Simulation summary

At the PBEsol level, SbSO (space group I4/mmm) shows a conventional cell volume of 205.5 Å³ and a number of formula units Z of 4.
According to r2SCAN, Ca₂₄Hf₃NbO₃₂ (space group P4/mmm) has a conventional cell volume (Z = 1) of 862.8 Å³.
According to r2SCAN, Sc3B5Sb (space group P-6m2) has a conventional cell volume of 232.6 Å³ and a number of formula units Z of 2.
At the r2SCAN+U level, NiAlF6 (space group P21/c) shows a conventional cell volume (16 atoms) of 170.2 Å³ and a volume per atom of 10.64 Å³.
At the PET-OMat-S (machine-learned potential) level, InBSb₂ (space group P3m1) shows a conventional cell volume (4 atoms) of 103.1 Å³.
According to r2SCANh, Ag₁₆Si₇CS₂₄ (space group P1) has a conventional cell volume (48 atoms) of 1017 Å³.
At the optB88-vdW level, Li₂AgSbS₄ (space group I4̄2m) shows a conventional cell volume of 360.6 Å³ and a number of atoms in the cell of 16.
At the PBEsol level, Sn₂Pb₃Se₃Te₂ (space group R3̄m) shows a conventional cell volume (hexagonal axes, Z = 3) of 883.2 Å³ and a volume per atom of 29.44 Å³.
According to PET-OMAD-S (machine-learned potential), InGa₃N₃As (space group R3m) has a conventional cell volume (hexagonal axes) of 350.6 Å³, a number of formula units Z of 3 and a volume per atom of 14.61 Å³.
According to SevenNet-0 (machine-learned potential), theta-Al₂O₃ has a conventional cell volume of 192.9 Å³ and a number of formula units Z of 4.
At the PBE level, MoCo2As12 (space group C2/c) shows a conventional cell volume (60 atoms) of 1096 Å³.
According to PBEsol, TiC (space group P6₃/mmc) has a conventional cell volume (4 atoms) of 47.23 Å³.
According to r2SCAN, BaYF₆ (space group P1̄) has a conventional cell volume of 482.6 Å³ and a number of atoms in the cell of 32.
At the PBEsol level, Nb4ZnC2S (space group P-6m2) shows a conventional cell volume (Z = 1) of 110.3 Å³.
At the GFN1-xTB (tight binding) level, LiTi3S6 (space group P-3m1) (remark: doubtful: it relaxed to a cell whose proportions differ from the given one's by over 8%) shows a conventional cell volume (10 atoms) of 160.2 Å³ and a volume per atom of 16.02 Å³.
At the PBEsol level, WAs2 (space group C2/m) shows a conventional cell volume (Z = 4) of 200.1 Å³ and a volume per atom of 16.68 Å³.
According to PBEsol, Sc₄AgCu₂Ga (space group R3̄m) has a conventional cell volume (hexagonal axes) of 425.2 Å³ and a number of formula units Z of 3.
According to r2SCAN+rVV10, In₂HSe₃Cl (space group Cm) has a conventional cell volume of 763.6 Å³ and a number of atoms in the cell of 28.
According to PBE, RbSbF6 (space group Cmcm) has a conventional cell volume of 980.5 Å³ and a number of formula units Z of 4.
At the HSE06 level, SrLa₂Se₄ (space group I4̄2d) shows a conventional cell volume of 762.2 Å³ and a number of formula units Z of 4.
At the r2SCAN+rVV10 level, NaAsS2 (space group P21/c) shows a conventional cell volume (Z = 4) of 363.4 Å³.
According to r2SCAN, ordered CaZnSe₀.₅S₁.₅ (space group C2) has a conventional cell volume of 369.5 Å³ and a number of atoms in the cell of 16.
According to PET-OMAD-S (machine-learned potential), Mg₂Pd₂Al (space group Immm) has a conventional cell volume (10 atoms) of 172.3 Å³.
At the PBEsol level, Pd₄Au₃ (space group C2/m) shows a conventional cell volume of 217.7 Å³ and a number of atoms in the cell of 14.
At the r2SCAN level, K₂TlAgF₆ (space group P2₁/c) shows a conventional cell volume (20 atoms) of 343.0 Å³.
At the PBEsol level, WZ AlAs shows a conventional cell volume of 91.84 Å³ and a number of atoms in the cell of 4.
According to PET-MAD-S 1.6 (machine-learned potential), TaC (space group P6₃/mmc) has a conventional cell volume (4 atoms) of 51.96 Å³.
At the r2SCAN level, GeSiCSn (space group P3m1) shows a conventional cell volume (12 atoms) of 222.3 Å³ and a volume per atom of 18.52 Å³.
At the HSEsol level, Ta₄Cu₃ (space group P6/mmm) shows a conventional cell volume of 104.5 Å³, a number of formula units Z of 1 and a volume per atom of 14.93 Å³.
At the r2SCAN level, delafossite AgGaO₂ (space group R3̄m) shows a conventional cell volume (hexagonal axes) of 144.4 Å³, a number of formula units Z of 3 and a volume per atom of 12.03 Å³.
At the MACE-MPA-0 (machine-learned potential) level, TiTaC₂ (space group R3̄m) shows a conventional cell volume (hexagonal axes, Z = 6) of 256.1 Å³.
At the HSE06 level, cubic Laves phase LaRh₂ shows a conventional cell volume of 442.8 Å³ and a number of formula units Z of 8.